First-principles data

r2SCAN run on MgC4O4 (I41/amd) finished: volume of the conventional unit cell (Z = 4) = 406.6 Å³
r2SCAN+rVV10 run on HfPt2S6 (C2/m) finished: volume of the conventional unit cell = 370.6 Å³, number of atoms in the cell = 18
MS2 run on TiWO4 (I-4m2) finished: volume of the conventional unit cell = 131.0 Å³, number of atoms in the cell = 12, volume per atom = 10.92 Å³
PET-OMat-S (machine-learned potential) run on wurtzite HgS finished: volume of the conventional unit cell = 108.1 Å³, number of atoms in the cell = 4, volume per atom = 27.01 Å³
HSE06+D3 run on RbCu2VS4 (Ama2) finished: volume of the conventional unit cell = 683.5 Å³, number of formula units Z = 4
r2SCAN run on Cd2Si(P2O7)2 (C2/c) finished: volume of the conventional unit cell (Z = 4) = 1093 Å³
PET-OMat-S (machine-learned potential) run on WNi3 (Pmmn) finished: volume of the conventional unit cell (8 atoms) = 94.71 Å³, volume per atom = 11.84 Å³
r2SCAN+rVV10 run on TlPb2BiTe4 (Cmmm) finished: volume of the conventional unit cell (Z = 2) = 549.6 Å³, volume per atom = 34.35 Å³